K2PmSmSe4 in P2/m was studied in r2SCAN+rVV10 (remark: 4f levels left out), where its formation energy relative to the convex hull equals 0.0 meV atom⁻¹ and its volumetric mass density equals 4.80 g/cc.
MgZrN2 in I41/amd, no. 141 was studied in r²SCAN, where its formation energy relative to the convex hull equals 0.0 meV atom⁻¹, its cohesion energy equals 5.85 eV/atom and its volumetric mass density equals 5.21 g/cc.
K2Pd3Se4 in Fddd, no. 70 was studied in r2SCAN+rVV10, where its formation energy relative to the convex hull equals 0.0 meV atom⁻¹, its cohesion energy equals 3.67 eV/atom and its volumetric mass density equals 5.30 g/cc.
CsRbSnI4 in I4mm was studied in r2SCAN+rVV10, where its formation energy relative to the convex hull equals 49 meV atom⁻¹, its cohesion energy equals 2.76 eV/atom, its volumetric mass density equals 4.03 g/cc and its E_form (SOC) equals -1.188 eV/atom.
Within r2SCAN+rVV10, K3SbSe3 in P213 is found to have a formation energy relative to the convex hull of 0.0 meV atom⁻¹, a cohesion energy of 3.08 eV/atom, a volumetric mass density of 3.45 g/cc and an E_form (SOC) of -1.128 eV/atom.
Within r²SCAN, BaSO4 (barium sulphate) in Pnma, no. 62 is found to have a formation energy relative to the convex hull of 0.0 meV atom⁻¹, a cohesion energy of 5.18 eV/atom and a volumetric mass density of 4.45 g/cc. Experimentally, it has a cohesive energy of 2929 kJ/mol, or 5.06 eV per atom (298.15 K, enthalpy of atomisation at 298 K) and a density of 4.47 g/cm³ (barite, average for natural mineral samples).
Within r²SCAN, Pr2(HPO3)3·H2O in P21/c, no. 14 (remark: 4f levels left out) is found to have a formation energy relative to the convex hull of 29 meV atom⁻¹ and a volumetric mass density of 3.71 g/cc.
Within r2SCAN+rVV10, RbInAl2I8 in P-3, no. 147 is found to have a formation energy relative to the convex hull of 29 meV atom⁻¹, a cohesion energy of 2.77 eV/atom, a volumetric mass density of 4.00 g/cc and an E_form (SOC) of -0.869 eV/atom.